Simulation summary

According to r2SCAN meta-GGA, Zr4GeAs7 (space group No. 6) has a stiffness matrix element C11 of 213 GPa, a stiffness matrix element C12 of 69.2 GPa, a stiffness matrix element C13 of 64.6 GPa, a stiffness matrix element C22 of 219 GPa, a stiffness matrix element C23 of 60.9 GPa and a stiffness matrix element C33 of 229 GPa. At the r2SCAN meta-GGA level, MgPtZn2 (space group No. 139) shows a stiffness matrix element C11 of 158 GPa, a stiffness matrix element C12 of 124 GPa, a stiffness matrix element C13 of 93.6 GPa, a stiffness matrix element C33 of 185 GPa, a stiffness matrix element C44 of 83.7 GPa and a stiffness matrix element C66 of 80.9 GPa. According to r2SCAN meta-GGA, Sr2NiScPO3 (space group No. 129) has a stiffness matrix element C11 of 190 GPa, a stiffness matrix element C12 of 82.4 GPa, a stiffness matrix element C13 of 63.4 GPa, a stiffness matrix element C33 of 141 GPa, a stiffness matrix element C44 of 53.8 GPa and a stiffness matrix element C66 of 68.9 GPa. At the r2SCAN and HSE06 level, Cu2VO3(PO4) (space group No. 8) shows a stiffness matrix element C46 of 21.6 GPa. At the r2SCAN+rVV10 level, C14H9CuN6S (space group No. 2) shows a stiffness matrix element C24 of -19.2 GPa, a stiffness matrix element C25 of -5.2 GPa, a stiffness matrix element C26 of 3.9 GPa, a stiffness matrix element C34 of -6.4 GPa, a stiffness matrix element C35 of -2.9 GPa and a stiffness matrix element C36 of 4.8 GPa. According to r2SCAN meta-GGA, Cu2AlSeS2 (space group No. 9) has a stiffness matrix element C46 of -8.5 GPa. According to r2SCAN+rVV10, La2AuGaTe5 (space group No. 36) has a stiffness matrix element C44 of 15.8 GPa, a stiffness matrix element C55 of 25.2 GPa and a stiffness matrix element C66 of 27.9 GPa. At the r2SCAN meta-GGA level, CrAu6Ga (space group No. 69) shows a stiffness matrix element C11 of 152 GPa, a stiffness matrix element C12 of 129 GPa, a stiffness matrix element C13 of 136 GPa, a stiffness matrix element C22 of 137 GPa, a stiffness matrix element C23 of 136 GPa and a stiffness matrix element C33 of 140 GPa.